Computed values

crystal	symmetry	theory	imaginary dielectric function ε2 (interband only) at 0.5 eV	imaginary dielectric function ε2 (interband only) at 0.75 eV	imaginary dielectric function ε2 (interband only) at 1 eV	imaginary dielectric function ε2 (interband only) at 1.25 eV	imaginary dielectric function ε2 (interband only) at 1.5 eV	imaginary dielectric function ε2 (interband only) at 2 eV
Fe6YbGe6	P6/mmm	r2SCAN	60	51	37	30	29	22